BiMgO3 in R3, No. 146, at 300 K | r²SCAN | frequency below which heat is carried in 100 nm grains (50%) 54 cm-1 | frequency below which heat is carried in 100 nm grains (90%) 225 cm-1